Calculated properties

We ran r²SCAN with HSE06 band edges on interstitial H in In6MoO12 in R-3 (in the growth that favours it most) (remark: further charges may be stable) and found that its energy of defect formation with the Fermi level at the gap centre is -0.62 eV.